formula  space group  theory  volume of the unit cell [Å³]  number of atoms in the cell  volume per atom [Å³]
RuCoVSi₆  I4mm, No. 107  MACE-MPA-0 (machine-learned potential)  255.1  18  14.17